First-principles data

Compound & Symmetry & Method & Result \\
\hline
Tl3NbSe4 & I-43m & DFT-LDA & cell volume V (16 atoms) 452.9 Å³; volume per atom 28.30 Å³ \\
Zr3Rh2AuAl3 & P-62m & PET-MAD-S 1.6 (machine-learned potential) & cell volume V 158.5 Å³; number of formula units Z 1 \\
ZrSc5Ru8In2 & P2/m & N12 & cell volume V (16 atoms) 258.3 Å³; volume per atom 16.15 Å³ \\
double perovskite Ca2LuTaO6 & - & r2SCANh & cell volume V 254.8 Å³; number of formula units Z 2; volume per atom 12.74 Å³ \\
LaPt2Si & R-3m & PW91 & cell volume V (hexagonal axes) 248.0 Å³; number of formula units Z 3 \\
matlockite (PbFCl) & P4/nmm & GGA-PBEsol & cell volume V 118.8 Å³; number of atoms in the cell 6 \\
V2FePt9 & P4/mmm & GGA-PBEsol & cell volume V (Z = 1) 173.2 Å³; volume per atom 14.44 Å³ \\
BiI & F-43m & PBE+D3(BJ) & cell volume V 411.3 Å³; number of atoms in the cell 8; volume per atom 51.41 Å³ \\
Al2InGaPSb3 & Amm2 & DFT-LDA & cell volume V 436.9 Å³; number of formula units Z 2 \\
NbWGeSi3 & Cm & LAK & cell volume V 175.8 Å³; number of formula units Z 2 \\
Sr4ZnSi3 & Pmm2 & r²SCAN & cell volume V 230.4 Å³; number of formula units Z 1 \\
alpha-CdSO4 & - & r2SCANh & cell volume V (Z = 2) 146.2 Å³; volume per atom 12.18 Å³ \\
CsSnAs & P63mc & PET-MAD-S 1.6 (machine-learned potential) & cell volume V 216.8 Å³; number of formula units Z 2 \\
CaGe2Br6 & R-3m & rVV10 & cell volume V (hexagonal axes) 827.8 Å³; number of atoms in the cell 27 \\
Rb3LaF7 & Cm & r²SCAN & cell volume V 473.7 Å³; number of atoms in the cell 22 \\
Sn5Se7 & P-3m1 & rev-vdW-DF2 & cell volume V (12 atoms) 316.3 Å³; volume per atom 26.35 Å³ \\
C4H2P2OCl4 & P-421m & r2SCAN+D4 & cell volume V (Z = 2) 504.9 Å³ \\
CrAt3 & R-3 & r2SCAN+rVV10 & cell volume V (hexagonal axes) 890.4 Å³; number of formula units Z 6 \\
Ta4W2Ti3 & P-3m1 & MS0 & cell volume V (Z = 1) 150.4 Å³ \\
Nb4InSnC2 & P-6m2 & HSE & cell volume V (8 atoms) 125.1 Å³ \\
NaBaP3O9 & P212121 & r2SCAN0 & cell volume V 781.2 Å³; number of formula units Z 4; volume per atom 13.95 Å³ \\
HfBi & P213 & GGA-PBEsol & cell volume V (Z = 4) 186.2 Å³; volume per atom 23.28 Å³ \\
CsGaSe3 & P21/c & r2SCAN+rVV10 & cell volume V 634.0 Å³; number of formula units Z 4 \\
LiCo3Si2 & P-3m1 & r²SCAN & cell volume V 60.48 Å³; number of formula units Z 1; volume per atom 10.08 Å³ \\
La3Pd2Pt2Ge4 & Immm & r²SCAN & cell volume V (22 atoms) 471.0 Å³ \\
In4AlGaN3P3 & P3m1 & PET-OMat-S (machine-learned potential) & cell volume V 459.0 Å³; number of atoms in the cell 24 \\
Li2SrGeTe4 & I-42m & r²SCAN & cell volume V 492.8 Å³; number of atoms in the cell 16 \\
LiB3N & P-3m1 & r2SCANh & cell volume V 78.40 Å³; number of formula units Z 2; volume per atom 7.840 Å³ \\
Sr2HfSnO6 & P4/mmm & GGA-PBE & cell volume V 140.8 Å³; number of formula units Z 1 \\
CsLa5Ni12Ge12 & P4/mmm & r²SCAN & cell volume V 551.4 Å³; number of atoms in the cell 30; volume per atom 18.38 Å³ \\
Gd2SnO5 & P21/c & r2SCAN+rVV10 & cell volume V 432.0 Å³; number of formula units Z 4 \\
Lu3Se4 & C2/m & r2SCAN+rVV10 & cell volume V 346.8 Å³; number of formula units Z 2 \\